Computed values

formula, symmetry, case, functional, lattice thermal conductivity in its best direction at 200 K by the Boltzmann equation in r2SCAN [W/(m K)], mean lattice thermal conductivity with one isotope of each element at 200 K by the Boltzmann equation in r2SCAN [W/(m K)], share of the heat-carrying phonons' scattering that is by four-phonon collisions at 200 K by the Boltzmann equation in r2SCAN [%], free path beyond which half of the heat is carried at 200 K by the Boltzmann equation in r2SCAN [nm]
K5Na5Ga2O8, "Pmc21, no. 26", temperature: 200, r2SCAN, 1.22, 1.08, 12, 4.0